DFT results

1. L21 Ni₂ZrIn: r2SCAN+rVV10 unit-cell volume (16 atoms) 243.7 Å³
2. V₆N [P3̄1m]: MACE-MPA-0 (machine-learned potential) conventional cell volume (7 atoms) 87.79 Å³
3. ZnPb₂SnS₄ [C2/m]: PET-OMat-S (machine-learned potential) (remark: doubtful: it relaxed to a cell whose proportions differ from the given one's by over 8%) unit-cell volume (16 atoms) 410.2 Å³, volume per atom 25.64 Å³
4. Ge2SnSiP4 [I-4]: DFT (r2SCAN) cell volume 335.3 Å³, number of atoms in the cell 16